First-principles data

Ti2Si (space group I4/mcm) / PBEsol / conventional cell volume: 181.4 Å³ / number of atoms in the cell: 12
Zr₅S₉F₂ (space group C2/m, monoclinic) / r2SCAN / unit cell volume (32 atoms): 793.3 Å³
Sn₇C₃ (space group Imm2, orthorhombic) / LDA / cell volume V (20 atoms): 425.7 Å³ / volume per atom: 21.29 Å³
TiCo₃ (space group I4/mmm, tetragonal) / PET-OMat-S (machine-learned potential) / cell volume V (8 atoms): 93.17 Å³ / volume per atom: 11.65 Å³
PbSn₂P₃ (space group C2/m, monoclinic) / r²SCAN+rVV10 / volume of the conventional unit cell: 636.5 Å³ / number of formula units Z: 4 / volume per atom: 26.52 Å³
HfNbAl4 (space group F-43m) / SCAN / unit cell volume: 391.3 Å³ / number of atoms in the cell: 24
AlTi₂VO₆ (space group R3, rhombohedral) / r2SCAN / unit cell volume (hexagonal axes): 296.1 Å³ / number of formula units Z: 3 / volume per atom: 9.870 Å³
Mg₄NiO₅ (space group R-3m, rhombohedral) / r²SCAN+U / volume of the unit cell (hexagonal axes): 277.8 Å³ / number of formula units Z: 3
antiperovskite Sc3InN (space group Pm-3m) / WC / volume of the unit cell (5 atoms): 86.09 Å³
Rb₂Au₃Bi (space group R3m, rhombohedral) / PBE / volume of the conventional unit cell (hexagonal axes): 629.1 Å³ / number of formula units Z: 3
Mo₂RuNi (space group P4/mmm, tetragonal) / rMS-RPBEl / volume of the conventional unit cell (4 atoms): 54.83 Å³ / volume per atom: 13.71 Å³
MnAu₉Cu₂ (space group P4/mmm, tetragonal) / PBEsol / volume of the unit cell: 191.0 Å³ / number of atoms in the cell: 12 / volume per atom: 15.92 Å³
Al₃Bi₂SbO₆ (space group C2/m, monoclinic) / HSE06 / cell volume V: 319.1 Å³ / number of formula units Z: 2 / volume per atom: 13.29 Å³
InGaS3 (space group P61) / PET-OMAD-S (machine-learned potential) / volume of the conventional unit cell: 699.7 Å³ / number of atoms in the cell: 30
rock-salt germanium(II) sulfide (space group Fm-3m, cubic) / r2SCAN / unit-cell volume (8 atoms): 157.0 Å³
Cu₂CdSnTe₃Se (space group Cm, monoclinic) / r2SCAN / unit-cell volume: 460.0 Å³ / number of formula units Z: 2